rev-vdW-DF2 run on ZrTeS4 (C2/m) finished: conventional cell volume = 283.7 Å³, number of formula units Z = 2
DFT-LDA run on monoclinic Ba2Ag2Cu2Se3S (Cm, monoclinic) finished: conventional cell volume = 444.1 Å³, number of formula units Z = 2, volume per atom = 22.20 Å³